First-principles data

[r2SCAN] orthorhombic PtAgAu4 in Cmmm, no. 65: mean Bader basin volume (Pt) = 17.8 Å³, mean Bader basin volume (Ag) = 14.5 Å³, mean Bader basin volume (Au) = 17.5 Å³
[r2SCAN+rVV10] Pb2GeCl6 in P21/c: mean Bader basin volume (Pb) = 23.1 Å³, mean Bader basin volume (Ge) = 15.6 Å³, mean Bader basin volume (Cl) = 28.7 Å³
[r2SCAN shifted to the HSE06 gap + spin-orbit coupling] Cs3TlBr4 in P2/c: onset of direct absorption at 1 per μm = 4.47 eV, calculated onset above band gap = 0.06 eV, onset of direct absorption at 10 per μm = 4.62 eV, direct absorption at 589 nm = 0.00 per μm, efficiency of an ideal solar cell 0.5 μm thick by direct absorption = 0.0 %
[r2SCAN+rVV10] triclinic C15H14N2OS in P-1, no. 2: hole mass (at 3° from [011]) = 14 m_e
[PBEsol] triclinic YSc3S8 in P1, no. 1: hole mass (harmonic mean over directions) = 0.845 m_e, shear modulus (Hill average) = 35.55 GPa, Young's modulus (Hill average) = 93.27 GPa, highest zone-centre vibration of the computed cell = 509.5 cm⁻¹, energy of mixing from YS2 and ScS2 in the C2/m structure = 10.54 meV/atom, Poisson's ratio (Hill average) = 0.312
[r2SCAN with HSE06 band edges] tetragonal CaCrO4 (calcium chromate(VI)) in I41/amd, no. 141, Ca interstitial (Ca(i)), growth conditions giving the lowest defect formation energy (remark: further charges may be stable): formation energy with Fermi level in mid gap = 0.28 eV
[r2SCAN+U] cubic Mn15O20Br6 in Fm-3m, no. 225, 600 K (remark: These force constants put the top of the spectrum at 667 cm⁻¹, where frozen waves give 708, so the fit is doubtful): lattice thermal conductivity = 2.9 W/(m K), isotopically pure lattice thermal conductivity = 2.9 W/(m K), lattice thermal conductivity in 100 nm grains = 2.3 W/(m K), lattice thermal diffusivity = 1.0 mm²/s, isochoric heat capacity = 2.84 MJ/(m³ K), heat capacity weighted anharmonic linewidth percent of frequency = 3.0
[r2SCAN+U] orthorhombic ordered Hf0.5Ti0.5O2 in Pmma, no. 51: density = 6.31 g/cm³, energy above competing phases = 39 meV/atom [experimental value: Hf0.5Ti0.5O2 (Pbcn): density 7.21 g/cm³]
[phonons at Γ and the response to a field (r2SCAN+rVV10)] FeSbTe in P21/c: static permittivity, as AMSET was given it = 37.0, polar phonon's effective energy = 36 meV
[HSE06] orthorhombic GeClBr in Pnma, no. 62, cell parameters taken from GeClI: calculated smallest direct gap = 3.477 eV
[r2SCAN+rVV10] CoGa(110) deposited on LaCuOSe(100): shortest distance across = 2.06 Å, interface dipole = 2.10 eV
[r2SCAN + spin-orbit coupling] NaAc(CO3)2 in Pmc21: valence spin splitting = 0.00 meV, conduction spin splitting = 0.00 meV
[r2SCAN + spin-orbit coupling] orthorhombic ordered Hg0.25Zn0.75O in Pmn21, no. 31 (remark: The undoped crystal's own electrons and holes change the coefficient by 10 μV/K or more up to 10¹⁹ per cm³ at 300 K, up to 10²⁰ at 600 K and up to 10²⁰ at 900 K, and the second set's often at heavier doping and lower temperature too. Those values, of which some even have their sign reversed, hang on the gap, and on giving electrons and holes the same relaxation time. r2SCAN usually makes a gap too narrow. HSE06 gives these bands a gap of 1.22 eV): undoped Seebeck coefficient (a, 300 K) = -135 μV/K, undoped Seebeck coefficient (a, 600 K) = -102 μV/K, undoped Seebeck coefficient (a, 900 K) = -92 μV/K, undoped Seebeck coefficient (b, 300 K) = -150 μV/K, undoped Seebeck coefficient (b, 600 K) = -106 μV/K, undoped Seebeck coefficient (b, 900 K) = -92 μV/K
[r2SCAN] Li2HgSiSe2Te2 in Fmm2, +3.6% shear strain between [010] and [100] (remark: without LO-TO splitting): highest zone-center phonon frequency = 403 cm⁻¹
[r2SCAN] cubic VAl10 in Fd-3m, no. 227: field gradient Vzz (V) = -2.66 ×10²¹ V/m², field gradient's asymmetry (V) = 0.00, quadrupole coupling size (V) = 3.35 MHz, highest NQR line (V) = 0.717 MHz
[r2SCAN] cubic Ac3Au3Sb4 in I-43d, no. 220: bulk modulus = 72 GPa
[r2SCAN] zinc-blende ZnSe in F-43m, no. 216: density = 5.27 g/cm³, energy above competing phases = -527 meV/atom, cohesive energy = 2.85 eV/atom [experimental value: density 5.26 g/cm³ (theoretical density), cohesive energy 119.2 kcal/mol]
[MS1] tetragonal YErPd2As2P2 in P4mm, no. 99, superlattice, 1/1 stacking (remark: doubtful: it includes the strain energy of another functional's geometry): formation energy = -0.98 eV per atom
[r2SCAN] tetragonal Sr3ScIn4 in P4/mmm, no. 123: colour CIELAB (L*) = 80, colour CIELAB (a*) = 0.00, colour CIELAB (b*) = 3, colour CIELAB (C*) = 3
[SevenNet-0 (machine-learned potential)] tetragonal Zr4Ni in I4/mmm, no. 139: lowest optical phonon at the zone centre (negative if imaginary) = 60.57 cm⁻¹
[r2SCAN] orthorhombic Ce3Ni2Sn7 in Cmmm, no. 65: electrons per atom (filled shells, Ce 5d) = 2.3, band centre from the Fermi level (filled shells, Ce 5d) = -2.47 eV, electrons per atom (filled shells, Ce 4f) = 1.2, band centre from the Fermi level (filled shells, Ce 4f) = -0.52 eV, electrons per atom (filled shells, Ni 3d) = 8.9, band centre from the Fermi level (filled shells, Ni 3d) = -2.16 eV
[r2SCAN] ThMn12-type ZrFe12 in I4/mmm, no. 139: log moment slope with log volume = 0.64, hydrostatic bulk modulus = 161 GPa
[Boltzmann equation in r2SCAN+rVV10] monoclinic ordered AgInTe1.5S0.5 in C2, no. 5: share of the lattice thermal conductivity that is tunnelling between modes at 300 K by the Boltzmann equation in r2SCAN = 11.11 %, ratio of the best direction's lattice thermal conductivity to the worst's at 300 K by the Boltzmann equation in r2SCAN = 1.33, lattice thermal conductivity in its worst direction at 300 K by the Boltzmann equation in r2SCAN = 0.66 W/(m K), mean width of the phonons, as a share of their frequency, in r2SCAN with dispersion forces at 300 K = 5.8 %, mean lattice thermal conductivity at 300 K by the Boltzmann equation in r2SCAN = 0.80 W/(m K)
[r2SCAN] monoclinic MgPd4Pt2 in C2/m, no. 12: states at the Fermi level per eV per atom of its element (Pd 4d) = 1.08, states at the Fermi level per eV per atom of its element (Pt 5d) = 1.29
[r2SCAN+U] monoclinic SrCo2(HAsO4)(AsO4)(OH)·H2O in P21/c, no. 14: mean electron effective mass = 0.49 electron masses
[r2SCAN] A15 Zr3Au in Pm-3n, no. 223: vibrational free energy (50 K) = 23 meV/atom, vibrational free energy (100 K) = 18 meV/atom, vibrational free energy (200 K) = -5 meV/atom, vibrational free energy (298 K) = -40 meV/atom, vibrational free energy (600 K) = -192 meV/atom, vibrational free energy (1000 K) = -453 meV/atom
[r2SCAN] triclinic RbCON4H in P-1, no. 2: bulk modulus = 18 GPa
[PET-OMat-S (machine-learned potential)] KNaCdSnS4 in I-4, I-4 order with 33% unlike pairs: energy relative to the I-4 order with 100% unlike pairs = 111.2 meV/atom
[PET-MAD-S 1.6+D3(BJ) (machine-learned potential)] monoclinic SrN3I in P21/m, no. 11: lowest optical phonon at the zone centre (negative if imaginary) = 55.00 cm⁻¹
[PBEsol] AuAlS2 in P2/c, +2.25% uniaxial strain along [001]: lowest optical phonon at the zone centre (negative if imaginary) = 46.80 cm⁻¹
[r2SCAN+rVV10] trigonal Rb2LuScS4 in P-3m1, no. 164: mean on site force constant (Rb) = 44 N/m, mean on site force constant (Lu) = 149 N/m, mean on site force constant (Sc) = 117 N/m, mean on site force constant (S) = 104 N/m
[r2SCAN+rVV10] orthorhombic CsSeCN (caesium selenocyanate) in Pnma, no. 62: mean Bader charge (Cs) = 0.86 e, mean Bader charge (C) = 0.67 e, mean Bader charge (N) = -1.42 e, mean Bader charge (Se) = -0.10 e